Q: What does r2SCAN meta-GGA give for primitive tetragonal HoRh₄B₄?
A: The ε″ (interband, 0.5 eV) is 51, the ε″ (interband, 0.75 eV) is 40, the ε″ (interband, 1 eV) is 24, the ε″ (interband, 1.25 eV) is 27, the ε″ (interband, 1.5 eV) is 27 and the ε″ (interband, 2 eV) is 19.

Task: estimate the DFT-LDA result for monoclinic Rb₂AuCuSe₂ (C2/m, No. 12).
Answer: average electron effective mass 0.38 m₀

Task: estimate the HSE06+D3(BJ) result for tetragonal indium monoselenide (I4/mmm, No. 139) (remark: doubtful: it includes the strain energy of another functional's geometry).
Answer: energy per atom referenced to the R3m structure 14.19 meV/atom

Q: What does r2SCAN meta-GGA give for Y5Pt2Sb (I4/mcm)?
A: The partial DOS of Y 4d states at EF per eV and Y atom is 0.87, the partial DOS of Pt 5d states at EF per eV and Pt atom is 0.13, the partial DOS of Sb 5s states at EF per eV and Sb atom is 0.015 and the partial DOS of Sb 5p states at EF per eV and Sb atom is 0.13.

Q: What does r2SCAN meta-GGA give for the (100) surface of Ni2Zn3Si (Fd-3m) (no spin)?
A: The E_surf is 1.49 J/m2.

Task: estimate the r2SCAN+rVV10 result for monoclinic germanium monosulfide (P2₁/m, No. 11).
Answer: calculated Eg 0.38 eV
In experiments on GeS (phase not stated), the band gap is 1.65 eV (indirect, bulk).

Q: What does r2SCAN meta-GGA give for a monoclinic TaV₅C₄(001) slab (C2/m, No. 12)?
A: The WF is 3.40 eV.

Q: What does r2SCAN+rVV10 with HSE06 band edges give for the ZnAl₂Se₄(100)/AlP(100) heterojunction?
A: The ΔEv (ZnAl₂Se₄ relative to AlP) is -0.184 eV and the ΔEc (ZnAl₂Se₄ relative to AlP) is 0.779 eV.